First-principles data

With r²SCAN, we obtain for La3Rh3Sb4 in I-43d a volume of the unit cell (40 atoms) of 987.6 Å³ and a volume per atom of 24.69 Å³. With r²SCAN, we obtain for CaAuCd3 in I4mm a unit cell volume of 239.2 Å³ and a number of formula units Z of 2. Calculations on wurtzite CdSe in P63mc with vdW-DF-C09 yield a cell volume V (4 atoms) of 112.0 Å³. With GGA-PBEsol, we obtain for Ti2AlC MAX phase in P63/mmc a volume of the conventional unit cell (8 atoms) of 109.0 Å³. With GGA-PBEsol, we obtain for ZrCo2Sb2 in P-3m1 a volume of the conventional unit cell of 89.09 Å³ and a number of atoms in the cell of 5. Calculations on HfPtS3Se in P3m1 with PET-OMAD-S+D3(BJ) (machine-learned potential) yield a volume of the conventional unit cell (Z = 1) of 114.0 Å³ and a volume per atom of 19.00 Å³. With MS2, we obtain for fluorite CdF2 in Fm-3m a unit cell volume (Z = 4) of 158.2 Å³. Calculations on calomel (HgCl) with r2SCAN+rVV10 yield a unit cell volume (8 atoms) of 214.3 Å³. With Stillinger-Weber (force field), we obtain for hexagonal CdTe a unit cell volume of 135.9 Å³, a number of formula units Z of 2 and a volume per atom of 33.98 Å³. Calculations on BaAl2ZrO6 in I-42m with r²SCAN yield a volume of the unit cell (Z = 2) of 214.5 Å³ and a volume per atom of 10.72 Å³. Calculations on BaClBr in Pnma with AM05 yield a unit cell volume (Z = 4) of 409.8 Å³. With PET-OMat-S (machine-learned potential), we obtain for AlAs a unit cell volume (Z = 4) of 188.4 Å³ and a volume per atom of 23.55 Å³. Calculations on Li7N2F in R-3m with r²SCAN yield a unit cell volume (hexagonal axes, 30 atoms) of 308.1 Å³ and a volume per atom of 10.27 Å³. Calculations on GeSnO4 in P21/c with rigid-ion Morse (force field) yield a unit cell volume (12 atoms) of 127.4 Å³. Calculations on Tl2N2O3S3 in Pm with GGA-PBEsol yield a unit cell volume of 195.9 Å³ and a number of atoms in the cell of 10. Calculations on MoB2 in P63/mmc with PW91 yield a unit cell volume of 110.6 Å³ and a number of formula units Z of 4. Calculations on bcc Cr with r²SCAN (remark: doubtful) yield a unit cell volume (2 atoms) of 22.42 Å³ and a volume per atom of 11.21 Å³. Calculations on TiNb5In2 in I4/mmm with HSE yield a cell volume (Z = 2) of 295.9 Å³ and a volume per atom of 18.49 Å³. With r2SCAN+SOC, we obtain for BaTi2N3 in Immm a unit cell volume (Z = 2) of 160.3 Å³. Calculations on TlNiSb2O8 in Immm with r²SCAN yield a unit cell volume of 288.2 Å³ and a number of atoms in the cell of 24. Calculations on V6CuPd in Pm-3 with BEEF-vdW yield a cell volume of 108.7 Å³ and a number of atoms in the cell of 8. Calculations on In2Al2PAs3 in P-4m2 with GGA-PBEsol yield a unit cell volume of 198.1 Å³ and a number of formula units Z of 1. With r²SCAN, we obtain for Ba2ReO3N in Immm a cell volume (14 atoms) of 213.5 Å³. With r²SCAN, we obtain for LiMgGa10O16 in C2221 a unit-cell volume (112 atoms) of 1140 Å³ and a volume per atom of 10.18 Å³.